Mg incorporated on the Sc sublattice (MgSc) in C$_{3}$Sc$_{4}$ [I-43d, cubic] was studied in HSE06, where its trap level E$_{t}$ − E$_{v}$ (0/-1) equals 0.00 eV and its trap depth E$_{c}$ − E$_{t}$ (0/-1) equals 1.01 eV.

A vacancy–Ca defect pair (VGa–CaGa) in monoclinic gallium sesquioxide was studied in HSE06 (remark: Ca_Ga–v_Ga(-3) may not be converged; Ca_Ga–v_Ga(-4) may not be converged; Ca_Ga–v_Ga can rearrange into a lower defect), where its trap level E$_{t}$ − E$_{v}$ (-3/-4) equals 2.55 eV and its trap depth E$_{c}$ − E$_{t}$ (-3/-4) equals 1.64 eV.

F on S's site in zinc-blende ZnS [F-43m] was studied in HSE06, where its trap level E$_{t}$ − E$_{v}$ (+1/-1) equals 2.66 eV and its trap depth E$_{c}$ − E$_{t}$ (+1/-1) equals 0.71 eV.

Within DD-RSH-CAM, a Se vacancy (VSe) in Ag$_{2}$La$_{2}$O$_{2}$SeTe [P4mm, tetragonal] is found to have a trap level E$_{t}$ − E$_{v}$ (-1/-2) of 2.32 eV and a trap depth E$_{c}$ − E$_{t}$ (-1/-2) of 0.05 eV.

Within DD-RSH-CAM, Cl incorporated on the O sublattice (ClO) in pseudowollastonite-type barium metagermanate (at (0.22, 0.41, 0.39), Wyckoff 8f) is found to have a trap level E$_{t}$ − E$_{v}$ (+1/-1) of 5.24 eV and a trap depth E$_{c}$ − E$_{t}$ (+1/-1) of 2.51 eV.

Within r²SCAN+rVV10 with HSE06 band edges, a Sr self-interstitial ($\mathrm{Sr_{i}}$) in Br$_{6}$SrTh [Pmma, orthorhombic] (remark: further charges may be stable) is found to have a trap level E$_{t}$ − E$_{v}$ (+2/+1) of 3.04 eV and a trap depth E$_{c}$ − E$_{t}$ (+2/+1) of 0.77 eV.

Within HSE06, a S vacancy (VS) in Cu$_{4}$S$_{16}$Zr$_{7}$ [R3m, rhombohedral] (9b site (0.17, 0.83, 0.02)) (remark: further charges may be stable) is found to have a trap level E$_{t}$ − E$_{v}$ (+2/+1) of 1.06 eV, a trap depth E$_{c}$ − E$_{t}$ (+2/+1) of 0.03 eV, a trap level E$_{t}$ − E$_{v}$ (+1/0) of 1.09 eV and a trap depth E$_{c}$ − E$_{t}$ (+1/0) of 0.00 eV.

Al incorporated on the Ge sublattice (AlGe) in barium tetragermanate [P321, trigonal] (1a (0, 0, 0)) was studied in r²SCAN with HSE06 band edges, where its trap level E$_{t}$ − E$_{v}$ (0/-1) equals 1.71 eV and its trap depth E$_{c}$ − E$_{t}$ (0/-1) equals 3.49 eV.

Fe incorporated on the Mg sublattice (FeMg) in MgSe$_{2}$Zn [R3m, rhombohedral] was studied in HSE06, where its trap level E$_{t}$ − E$_{v}$ (+1/0) equals 0.63 eV and its trap depth E$_{c}$ − E$_{t}$ (+1/0) equals 2.13 eV.

Within PBE0, an Y–B defect pair (YAl–BAl) in aluminium nitride is found to have a trap level E$_{t}$ − E$_{v}$ (+1/0) of 1.26 eV and a trap level E$_{t}$ − E$_{v}$ (0/-1) of 5.88 eV.

S incorporated on the P sublattice (SP) in Fe$_{2}$MoP$_{12}$ [Pbcn, orthorhombic] (8d site (0.2, 0.03, 0.5)) was studied in DD-RSH-CAM (remark: further charges may be stable), where its trap level E$_{t}$ − E$_{v}$ (+1/0) equals 0.52 eV and its trap depth E$_{c}$ − E$_{t}$ (+1/0) equals 0.01 eV.

Sb incorporated on the Sn sublattice (SbSn) in O$_{5}$Sn$_{2}$Zn [Cmcm, orthorhombic] was studied in HSE06, where its trap level E$_{t}$ − E$_{v}$ (+1/0) equals 2.72 eV and its trap depth E$_{c}$ − E$_{t}$ (+1/0) equals 0.02 eV.